First-principles data

- La3AgGa2 (P4/mmm): r2SCAN meta-GGA bulk modulus K 54 GPa
- BeZnSi2Sb2P2 (C2): DFT (PBEsol) (remark: doubtful) electron band mass 0.34 mₑ